Computed values

## TaPtGa (space group F-43m)
DFT (r2SCAN) results
lowest zone-center optical phonon frequency (negative if imaginary): 172.3 cm^-1
mean linear thermal expansivity at 300 K: 5.874 ×10⁻⁶ K⁻¹
overall Grueneisen parameter (T = 300 K): 1.587
C_P(T = 300 K): 71.61 J/(mol K)
entropy (298.15 K): 100.92 J/(mol K)

## RuTi2 (space group I4/mmm, #139)
PET-OMAD-S (machine-learned potential) results
entropy (298.15 K): 82.20 J/(mol K)

## Ca2Zn15In2 (space group R-3m, #166)
DFT (r2SCAN) results
energy above the convex hull: 56 meV atom⁻¹
cohesive energy of the solid: 1.82 eV atom⁻¹
density of states at the Fermi level: 0.24 per eV per atom
bare Sommerfeld coefficient: 11.0 mJ/(mol K²)
density: 6.72 g cm⁻³

## nickel(II) telluride (NiTe) (space group R-3m, #166)
r2SCAN+rVV10 results
C_V at 50 K: 17.2 J/(mol K)
C_V at 100 K: 33.0 J/(mol K)
C_V at 200 K: 44.2 J/(mol K)
C_V at 298 K: 47.2 J/(mol K)
C_V at 600 K: 49.2 J/(mol K)
C_V at 1000 K: 49.6 J/(mol K)
measured: NiTe (P63/mmc): heat capacity 12.22 cal/(mol K) (300 K)

## cesium trifluoromethoxide (CsCOF3) (space group P21/c, #14)
DFT (r2SCAN) results
C_V at 50 K: 53.4 J/(mol K)
C_V at 100 K: 70.2 J/(mol K)
C_V at 200 K: 90.6 J/(mol K)
C_V at 298 K: 106.8 J/(mol K)
C_V at 600 K: 132.0 J/(mol K)
C_V at 1000 K: 142.2 J/(mol K)

## Sc5Zn (space group C2/m, #12)
DFT (r2SCAN) results
energy above the convex hull: 64 meV atom⁻¹
cohesive energy of the solid: 3.68 eV atom⁻¹
density of states at the Fermi level: 0.98 per eV per atom
bare Sommerfeld coefficient: 13.86 mJ/(mol K²)
density: 3.50 g cm⁻³

## TiOsPb (space group Cmcm, #63)
PBEsol+DMFT results
γ: 4.980 mJ/(mol K²)

## Sr2Mg2Sb3 (space group C2/m, #12)
r2SCAN+rVV10 results
vibrational entropy at 50 K: 40.6 J/(mol K)
vibrational entropy at 100 K: 110.6 J/(mol K)
vibrational entropy at 200 K: 211.4 J/(mol K)
vibrational entropy at 298 K: 276.5 J/(mol K)
vibrational entropy at 600 K: 396.2 J/(mol K)
vibrational entropy at 1000 K: 484.4 J/(mol K)

## Ba4CaPa3O12 (space group Im-3m, #229)
DFT (r2SCAN) results
energy above the convex hull: 20 meV atom⁻¹
cohesive energy of the solid: 6.68 eV atom⁻¹
density of states at the Fermi level: 0.66 per eV per atom
bare Sommerfeld coefficient: 31.0 mJ/(mol K²)
density: 7.00 g cm⁻³
formation enthalpy with spin-orbit coupling: -3.519 eV atom⁻¹

## NbPd3Al2 (space group P4/mmm, #123)
DFT (r2SCAN) results
energy above the convex hull: 35 meV atom⁻¹
cohesive energy of the solid: 5.02 eV atom⁻¹
density of states at the Fermi level: 0.60 per eV per atom
bare Sommerfeld coefficient: 8.46 mJ/(mol K²)
density: 8.70 g cm⁻³

## Hf2Co2Pt (space group P4/mbm, #127)
DFT (r2SCAN) results
energy above the convex hull: 114 meV atom⁻¹
cohesive energy of the solid: 6.12 eV atom⁻¹
density of states at the Fermi level: 0.62 per eV per atom
bare Sommerfeld coefficient: 7.35 mJ/(mol K²)
density: 14.39 g cm⁻³
formation enthalpy with spin-orbit coupling: -0.555 eV atom⁻¹

## WCo5 (space group P-62m)
DFT (r2SCAN) results
energy above the convex hull: 169 meV atom⁻¹
cohesive energy of the solid: 5.10 eV atom⁻¹
density of states at the Fermi level: 0.97 per eV per atom
bare Sommerfeld coefficient: 13.68 mJ/(mol K²)
density: 11.69 g cm⁻³
formation enthalpy with spin-orbit coupling: 0.172 eV atom⁻¹

## VFeRhPd (space group P4mm, #99)
DFT (r2SCAN) results
energy above the convex hull: 84 meV atom⁻¹
cohesive energy of the solid: 4.94 eV atom⁻¹
density of states at the Fermi level: 0.46 per eV per atom
bare Sommerfeld coefficient: 4.32 mJ/(mol K²)
density: 9.57 g cm⁻³

## Ta2SiC (space group P63/mmc)
DFT (r2SCAN) results
energy above the convex hull: 68 meV atom⁻¹
cohesive energy of the solid: 7.62 eV atom⁻¹
density of states at the Fermi level: 0.28 per eV per atom
bare Sommerfeld coefficient: 2.64 mJ/(mol K²)
density: 12.17 g cm⁻³
formation enthalpy with spin-orbit coupling: -0.569 eV atom⁻¹

## CuCoF7 (space group Imma, #74)
r2SCAN+U results
C_V at 50 K: 32.4 J/(mol K)
C_V at 100 K: 83.7 J/(mol K)
C_V at 200 K: 150.3 J/(mol K)
C_V at 298 K: 181.8 J/(mol K)
C_V at 600 K: 211.5 J/(mol K)
C_V at 1000 K: 219.6 J/(mol K)

## MgPdAgSn (space group F-43m)
DFT (r2SCAN) results
energy above the convex hull: 51 meV atom⁻¹
cohesive energy of the solid: 3.35 eV atom⁻¹
density of states at the Fermi level: 0.24 per eV per atom
bare Sommerfeld coefficient: 2.28 mJ/(mol K²)
density: 8.32 g cm⁻³
formation enthalpy with spin-orbit coupling: -0.362 eV atom⁻¹